Computed values

We ran r2SCAN + SOC on Ba3Fe2InO8 (space group P-3m1) and found that its magneto-crystalline anisotropy energy density K_MCA is 0.23 MJ/m³ and its magnetic anisotropy energy (MAE) is 0.16 meV per magnetic atom. We ran r2SCAN on Zn5Mg4 (space group I4/mmm) and found that its average Bader volume per Mg atom is 7.9 Å^3 and its average Bader volume per Zn atom is 23.2 Å^3. We ran r2SCAN on GaPdTb (space group Pnma) and found that its unscreened Drude ħω_p is 3.75 eV, its unscreened plasma energy (minimum over polarisation directions) is 3.07 eV, its position of the lowest plasmon resonance is 13.50 eV, its Q_LSP (−ε′/ε″) at 633 nm is 0.43, its total solar absorptance of an opaque surface is 39 % and its luminous transmittance of a 10 nm thick film is 36 %. We ran r2SCAN0 on CdBiO2Cl (space group P2_1/m) (geometry optimized at the r²SCAN+rVV10 level) and found that its calculated lowest direct bandgap is 5.31 eV.